With r2SCAN, we obtain for the (0001) surface of Pd2Nb5Mo2N6 in R3m an adsorption energy of whole H2 in r2SCAN of -0.31 eV. Calculations on Al2Rh3Mg in P4/mmm with r2SCAN yield a shear modulus of 106 GPa, a Young's modulus of 265 GPa, a Poisson ratio of 0.25, a density of 7.84 g/cm³, a hydrostatic bulk modulus of 177 GPa and a universal anisotropy index of 0.01. With r2SCAN+SOC, we obtain for SrBa3Si2 in Pmc2_1 (remark: The undoped crystal's own electrons and holes change the coefficient by 10 μV/K or more up to 10¹⁹ per cm³ at 600 K and up to 10²⁰ at 900 K, and the second set's often at heavier doping and lower temperature too. Those values, of which some even have their sign reversed, hang on the gap, and on giving electrons and holes the same relaxation time. r2SCAN usually makes a gap too narrow. HSE06 gives these bands a gap of 0.60 eV) a undoped conductivity over relaxation time (c, 300 K) of 0.00040 ×10¹⁸ per Ω m s, a undoped conductivity over relaxation time (c, 600 K) of 0.068 ×10¹⁸ per Ω m s and a undoped conductivity over relaxation time (c, 900 K) of 0.52 ×10¹⁸ per Ω m s. With r2SCAN+SOC, we obtain for Ir4FeY2Si3 in P-4m2 a magnetic anisotropy constant of 5.65 MJ/m³ and a magnetic anisotropy energy of 5.9 meV per magnetic atom.